DFT results

La2GdV2N6 (I4/mmm) by r2SCAN meta-GGA → total magnetic moment per atom 0.00 Bohr magnetons per atom
Al3P2Sb (P3m1, #156), [11-20] axis strained uniaxially by -0.8% by DFT (PBEsol) → frequency of the lowest Γ-point optical mode (negative values denote imaginary frequencies) 57.08 1/cm, Tr(κL)/3 at 300 K 25.13 W/m·K, lattice thermal conductivity κ⊥ (normal to c) at 300 K 30.56 W/m·K, κL along the c axis at 300 K 14.26 W/m·K, average lattice thermal conductivity of the isotopically pure crystal at 300 K 25.38 W/m·K
SrPo3 (C2/m, #12) by HSE06 with spin-orbit coupling → bandgap calculated using HSE06 with SOC 0.00 eV, E_inv (HSE06, negative for inverted bands) -1.09 eV, topological gap (HSE06) 0.00 eV
alpha-AuTi by r2SCAN meta-GGA → bare plasma frequency ωpl 4.07 eV, r.m.s. Fermi speed 4.60 ×10⁵ m/s, ρ0λ product 14.0 ×10⁻¹⁶ Ω m², lowest Drude plasma frequency 3.04 eV, Drude plasma energy (maximum over directions) 4.50 eV, best-axis ρλ 11.4 ×10⁻¹⁶ Ω m²
LaCoN3 (lanthanum cobalt nitride) (P-1, #2) by r2SCAN meta-GGA → average Bader volume of La 20.5 Å³, average Bader volume of Co 14.4 Å³, average Bader volume of N 14.1 Å³
PtMnSe2S2 (Cm, #8), SL with (m, n) = (1, 1) by HSE03 → calculated band gap 0.00 eV
cubic diamond (C), substitutional sulfur atom next to a substitutional silicon atom by HSE06 hybrid DFT → total magnetic moment in charge state +2 0 μB, total magnetic moment in charge state +1 1 μB, total magnetic moment in charge state 0 0 μB, total magnetic moment in charge state -1 1 μB
intermetallic WAl5 (R32, #155) by OFR2 → density of states within about 0.2 eV of the Fermi energy 0.261 states/eV per atom
Lu3SCl7 (P3m1, #156) by r2SCAN+rVV10 → average QTAIM charge of Lu 2.09 e, average QTAIM charge of S -1.22 e, average QTAIM charge of Cl -0.72 e
intermetallic CdCeCu2 (P6_3/mmc, #194) by DFT (PBEsol) → formation energy -0.10 eV atom⁻¹
intermetallic TaCoIr (C2/m, #12) by r2SCAN meta-GGA → Vzz at the Ta nucleus 4.15 ×10²¹ V/m², absolute value of the nuclear quadrupole coupling constant of tantalum 318 MHz, highest Ta NQR frequency 68.2 MHz
intermetallic Nb2MnFe3 (P6_3/mmc, #194) by r2SCAN meta-GGA → average volume per atom 13.8 Å³/atom
La3CuSnSe7 (lanthanum copper tin selenide) (P6_3, #173), vacancy on the tin sublattice, growth conditions giving the lowest defect formation energy by r2SCAN+rVV10 with HSE06 band edges (remark: further charges may be stable) → formation energy at the VBM for charge state 0 2.41 eV, formation energy at the VBM for charge state -1 3.82 eV, formation energy at the VBM for charge state -2 4.61 eV, formation energy at the VBM for charge state -4 7.26 eV
HfZr2VSe8 (hafnium zirconium vanadium selenide) (P2/m, #10) by rev-vdW-DF2 → average volume per atom 23.7 Å³/atom
tetragonal NbBO4(110)/cubic PbTe(111) interface by r2SCAN+rVV10 → work of separation per unit area 0.304 J/m², shortest distance across the interface 2.73 Å, interface dipole Δ 1.12 eV
Ba3Si6N2O12 (P-3), C substituting for N, 1 in 4 by WC → net spin magnetisation per cell 1 μB, highest spin moment of any atom 0.672 μB